{"compound": "Bi2Sr6ON", "space_group": "Fm-3m", "method": "r2SCAN+rVV10", "electrons per atom (filled shells, Bi 6s)": 1.8, "band centre from the Fermi level (filled shells, Bi 6s) [eV]": -11.68, "electrons per atom (filled shells, Bi 6p)": 4.8, "band centre from the Fermi level (filled shells, Bi 6p) [eV]": -3.22, "electrons per atom (filled shells, O 2p)": 5.4, "band centre from the Fermi level (filled shells, O 2p) [eV]": -5.15}